r2SCAN run on L12 Co3Al finished: unscreened intraband plasma energy = 4.56 eV, first (lowest) plasmon energy = 19.26 eV, −ε′/ε″ (633 nm) = 0.43, solar absorptivity of the opaque material = 38 %, visible light transmission (VLT) through a 10 nm film = 30 %, average interband contribution to Im(ε) in the 800–2500 nm range = 45
r2SCAN run on TaIrGa in P-62m, No. 189 finished: unscreened intraband plasma energy = 3.19 eV, smallest principal Drude plasma energy ħω_p = 2.26 eV, first (lowest) plasmon energy = 21.98 eV, solar absorptivity of the opaque material = 48 %, visible light transmission (VLT) through a 10 nm film = 15 %, spectral width of the indefinite-permittivity range = 0.13 eV
r2SCAN run on Ba4PdCu3 in Pmm2, No. 25 finished: unscreened intraband plasma energy = 3.05 eV, smallest principal Drude plasma energy ħω_p = 2.14 eV, first (lowest) plasmon energy = 6.05 eV, −ε′/ε″ (633 nm) = 0.35, solar absorptivity of the opaque material = 47 %, visible light transmission (VLT) through a 10 nm film = 43 %
r2SCAN run on Ti2IrIn in P4/mmm, No. 123 finished: unscreened intraband plasma energy = 3.14 eV, smallest principal Drude plasma energy ħω_p = 2.24 eV, first (lowest) plasmon energy = 13.13 eV, solar absorptivity of the opaque material = 46 %, visible light transmission (VLT) through a 10 nm film = 19 %, spectral width of the indefinite-permittivity range = 0.00 eV
r2SCAN run on CaLaPd4 in F-43m, No. 216 finished: unscreened intraband plasma energy = 3.57 eV, first (lowest) plasmon energy = 8.55 eV, −ε′/ε″ (633 nm) = 0.50, solar absorptivity of the opaque material = 43 %, visible light transmission (VLT) through a 10 nm film = 32 %, average interband contribution to Im(ε) in the 800–2500 nm range = 32
r2SCAN run on Ag2AuZn6 in C2/m finished: unscreened intraband plasma energy = 8.08 eV, smallest principal Drude plasma energy ħω_p = 7.48 eV, first (lowest) plasmon energy = 10.22 eV, −ε′/ε″ (633 nm) = 2.0, solar absorptivity of the opaque material = 19 %, visible light transmission (VLT) through a 10 nm film = 30 %
r2SCAN run on ScCu2Ga2 in Immm, No. 71 finished: unscreened intraband plasma energy = 5.31 eV, smallest principal Drude plasma energy ħω_p = 4.60 eV, first (lowest) plasmon energy = 14.13 eV, −ε′/ε″ (633 nm) = 0.29, solar absorptivity of the opaque material = 40 %, visible light transmission (VLT) through a 10 nm film = 36 %
r2SCAN run on PaSc2Os3 in P-3m1 finished: unscreened intraband plasma energy = 5.06 eV, smallest principal Drude plasma energy ħω_p = 4.91 eV, first (lowest) plasmon energy = 13.48 eV, solar absorptivity of the opaque material = 44 %, visible light transmission (VLT) through a 10 nm film = 17 %, spectral width of the indefinite-permittivity range = 0.00 eV